Simulation summary

* cubic magnesium hexafluorostannate in Fm-3m, at 4 GPa: r2SCAN lowest zone-center optical phonon frequency (negative if imaginary) -88.60 cm⁻¹, direction-averaged optical dielectric constant 1.891, n_∞ (orientational average) 1.375, birefringence n_∥ − n_⊥ relative to the optic axis 0.000
* triclinic AgAu5Sn4Sb4 in P-1, at 2 GPa: PBEsol density of states within about 0.4 eV of the Fermi energy 0.390 states/eV per atom
* tetragonal AgScTe2 in P-421m: r²SCAN+rVV10 shifted to the HSE06 gap RI at 589 nm (polarization ⊥ c) 6.13, c-axis refractive index at 589 nm 4.92
* orthorhombic Y3Pa3Ge2Si9 in Imm2: r2SCAN ρ 6.78 g/cm³, E_compound − E_competing phases 42 meV atom⁻¹, cohesion energy 5.37 eV atom⁻¹, DOS(E_F) 0.82 per eV per atom